Computed values

1. SnO with 10^18.8 sodium dopant atoms per cubic centimetre, synthesized at 550 °C with the anion share set to 1: our DFT code (r2SCAN) log10 of the hole concentration in cm⁻³ 19.38, EA − EV 0.0606 eV, base-10 logarithm of the equilibrium solubility in cm⁻³ 19.84, chemical-potential supersaturation -0.255 eV
2. NiCu (P4/mmm), on the lattice of IrCu: r²SCAN density of states within about 0.2 eV of the Fermi energy 1.200 states/eV per atom, ⟨vF⟩ 2.894 10⁵ m/s, spin polarization near the Fermi level -69.32 %, largest single-site spin moment (m_max) 0.524 μ_B
3. T2-Al2MgC2, ε_biax = +1.6% in the (11-20) plane, all other strains zero: PET-OMat-S (machine-learned potential) E_strain 5.488 meV/atom, half-trace of the in-plane stress tensor (compression negative) 4.771 GPa
4. B2 CdLu: GGA-PBEsol (remark: without LO-TO splitting) highest optical phonon frequency at Γ 116 cm^-1
5. Ti2ScKO6 (I-42m): MACE-MPA-0+D3(BJ) (machine-learned potential) lowest ω_opt(Γ) (< 0 if imaginary) -220.7 cm^-1
6. Be2MgN2 (P-3m1): r²SCAN CV per unit volume at 298 K (r²SCAN, harmonic) 3.09 MJ/(m³·K)
7. BAs grown in a hydrogen ambient (10^−3 bar, 900 °C, anion share 0) with Be at a doping level of 10^18.5 cm⁻³ and given a post-growth anneal at 575 °C: VASP (PBEsol) (remark: in holes, at the solubility limit) doping limit in cm⁻³ (log10) 19.87
8. In2Mg (I41/amd): r²SCAN hyperbolic window width ΔE 0.00 eV, C* (CIE L*C*h) 0.00, L* 96, a* (+ red, − green) 0.00, b* value 0.00, minimum ħω_p over polarizations 7.07 eV
9. SrCaPd4P4 (Cmmm): GGA-PBEsol mean interatomic distance between calcium and its 16 nearest neighbouring atoms 3.162 Å
10. SnH2 (I4/mmm): GGA-PBEsol density ρ 5.535 g/cm³, mean nearest-neighbour distance 2.274 Å, a-axis lattice constant 3.730 Å, c lattice constant 5.206 Å, average Sn-site bond length (8 nearest neighbors) 2.274 Å
11. HgTaS2 (Pmc21), wavelength: 1425, thickness: 10: r²SCAN a* (+ red, − green) 5, b* value -7, C* (CIE L*C*h) 9, solar absorption efficiency of a flat surface 62 %, luminous transmittance in daylight (10 nm film) 70 %, hyperbolic window width ΔE 0.96 eV
12. Ba2BrF2 (P4/nmm): r²SCAN optical transmission window width above the lowest-energy plasmon 5.80 eV, hyperbolic window width ΔE 0.57 eV, C* (CIE L*C*h) 7, L* 28, a* (+ red, − green) 5, b* value -5